{"formula": "tetragonal Pb₄HgTe₅", "sg": "I4/mmm", "case": "+2% isotropic strain within the (001) plane", "xc": "r2SCAN", "(001) out-of-plane strain [%]": -0.563}
{"formula": "scheelite-type potassium pertechnetate", "case": "+0.8% isotropic strain within the (001) plane", "xc": "PBEsol", "(001) out-of-plane strain [%]": -0.697}
{"formula": "tetragonal Nb₂Si₃C₅", "sg": "I-4m2", "case": "-2.4% isotropic strain within the (001) plane", "xc": "r2SCAN", "(001) out-of-plane strain [%]": 2.024}
{"formula": "monoclinic ordered PbSnSeS₀.₅Te₀.₅", "sg": "Cm", "case": "+1% isotropic strain within the (001) plane", "xc": "HSE06", "(001) out-of-plane strain [%]": -1.701}
{"formula": "tetragonal ordered Sn₀.₁₂₅Si₀.₈₇₅", "sg": "I-42m", "case": "-1% isotropic strain within the (001) plane", "xc": "r2SCAN", "(001) out-of-plane strain [%]": 0.759}
{"formula": "monoclinic AgPbBr₃", "sg": "Pm", "case": "+1.2% isotropic strain within the (001) plane", "xc": "r2SCAN", "(001) out-of-plane strain [%]": -1.611}
{"formula": "TaP", "sg": "I41md", "case": "-0.8% biaxial strain in the (001) plane", "xc": "r2SCAN", "(001) out-of-plane strain [%]": 0.821}
{"formula": "tetragonal ordered Mg₀.₅Zn₀.₅Te", "sg": "P-4m2", "case": "-0.75% isotropic strain within the (001) plane", "xc": "r2SCAN", "(001) out-of-plane strain [%]": 0.858}